When a (010) slab of orthorhombic Fe2Pt3Al (No. 65) (d_slab = 11.7 Å) is calculated with DFT (r2SCAN) (remark: doubtful: it includes the strain energy of another functional's geometry), the surface energy is 1.96 J/m2.

When the (101) surface of Fe8Co2Si (C2/m) is calculated with DFT (r2SCAN), the surface energy is 2.55 J/m2.

We ran DFT (r2SCAN) on a (110) slab of orthorhombic FeSi2 (No. 64) (Si-terminated, with Si and Si beneath) and found that its surface energy is 1.91 J/m2.

When a (11-20) slab of trigonal FrK2H3 (No. 164) (d_slab = 4.1 Å) is calculated with hybrid DFT (HSE06), the surface energy is 0.18 J/m2.

When the (010) surface of UAs2 (Pnma) (7.6 Å film) is calculated with DFT (PBEsol), the surface energy is 1.28 J/m2.

We ran DFT (r2SCAN) on a (11-21) slab of hexagonal CaNiZn (No. 189) (spin-unpolarized) and found that its surface energy is 0.91 J/m2.

When a (11-22) slab of hexagonal Nb2Mn3Al (No. 194) is calculated with DFT (r2SCAN), the surface energy is 2.27 J/m2.

We ran DFT (r2SCAN) on a (0001) slab of trigonal Zr6CN (No. 163) (terminated by a half layer of N, with 3 Zr beneath) and found that its surface energy is 2.03 J/m2.

We ran DFT (r2SCAN) on a (101) slab of tetragonal W2Si (No. 136) and found that its surface energy is 2.28 J/m2.

When a (001) slab of orthorhombic W2Se3S (No. 62) is calculated with DFT (r2SCAN), the surface energy is 0.04 J/m2.

We ran DFT (r2SCAN) on a (11-20) slab of hexagonal Tb5Ge3C (No. 193) and found that its surface energy is 1.18 J/m2.

We ran DFT (r2SCAN) on a (110) slab of tetragonal Zn10PbSn (No. 141) and found that its surface energy is 0.44 J/m2.

We ran DFT (r2SCAN) on a (301) slab of tetragonal Ti4Ni4Ge7 (No. 139) (spin-unpolarized) and found that its surface energy is 1.51 J/m2.

We ran r2SCAN+rVV10 on a (011) slab of triclinic Hg8Zn3CoTe12 (No. 1) and found that its surface energy is 0.31 J/m2.

We ran PET-MAD-S 1.6 (machine-learned potential) on the (010) surface of Zr3Ti2N5 (Immm) (8.9 Å film) and found that its surface energy is 1.30 J/m2.

When a (10-13) slab of hexagonal Ni4SeS3 (No. 187) is calculated with DFT (r2SCAN) (remark: may be polar), the surface energy is 0.79 J/m2.

When a (012) slab of triclinic GdCd5AlSn5Sb3As9 (No. 1) is calculated with DFT (r2SCAN) (remark: may be polar), the surface energy is 0.57 J/m2.

We ran DFT (r2SCAN) on a (11-21) slab of hexagonal Ta2Cr3Si (No. 194) (spin-unpolarized) and found that its surface energy is 3.41 J/m2.

When a (101) slab of orthorhombic La3SbO7 (No. 63) is calculated with DFT (r2SCAN) (remark: may be polar), the surface energy is 1.28 J/m2.

We ran DFT (PBEsol) on a (010) slab of beta-NaFeO2-type CdGeN2 (d_slab = 13.7 Å) and found that its surface energy is 1.56 J/m2.

When a (100) slab of tetragonal PtCd (No. 123) is calculated with DFT (r2SCAN), the surface energy is 1.31 J/m2.

When a (11-20) slab of hexagonal VW2CN2 (No. 187) (d_slab = 8.5 Å) is calculated with DFT (r2SCAN), the surface energy is 3.28 J/m2.

When a (010) slab of monoclinic GaAlBAs3 (No. 8) (d_slab = 7.5 Å) is calculated with DFT (PBEsol), the surface energy is 0.74 J/m2.

When a (100) slab of monoclinic C14H14Cl2N4Zn (No. 4) (terminated by H (out of CH2), with H (out of NH), H, a half layer of C, C, N (out of NH), Cl, CH (out of CH2) and CH3 beneath) is calculated with r2SCAN+rVV10, the surface energy is 0.16 J/m2.

We ran DFT (r2SCAN) on a (001) slab of tetragonal MoB (No. 141) and found that its surface energy is 2.90 J/m2.

We ran DFT (r2SCAN) on a (010) slab of orthorhombic AgCu5 (No. 38) (d_slab = 5.3 Å) and found that its surface energy is 1.52 J/m2.

When a (311) slab of C15 CeNi2 (spin-unpolarized) is calculated with DFT (r2SCAN), the surface energy is 1.44 J/m2.

When a (001) slab of orthorhombic UB2C (No. 51) (d_slab = 12.2 Å) is calculated with PET-MAD-S 1.6 (machine-learned potential), the surface energy is 2.99 J/m2.

We ran r2SCAN+rVV10 on a (107) slab of tetragonal Ni4Pt5 (No. 139) and found that its surface energy is 2.29 J/m2.

We ran DFT (r2SCAN) on a (111) slab of monoclinic Th3PoO8 (No. 8) and found that its surface energy is 0.89 J/m2.

When a (11-20) slab of rhombohedral TlO3Cl (No. 160) (d_slab = 11.9 Å) is calculated with DFT (LDA), the surface energy is 0.33 J/m2.

We ran r2SCAN+rVV10 on a (31-1) slab of monoclinic Zn2Sn2Sb3As (No. 5) and found that its surface energy is 0.63 J/m2.